With HSE06, we obtain for ZnSn2O2(PO4)2 in Fdd2 a calculated Eg^dir of 4.72 eV, a calculated band gap in the presence of spin-orbit coupling of 4.71 eV and a calculated minimum direct band gap with spin-orbit coupling of 4.72 eV.

With HSE06, we obtain for Tl2Ge2O7 in C2/m, #12 a calculated Eg^dir of 2.30 eV and a calculated band gap in the presence of spin-orbit coupling of 1.94 eV.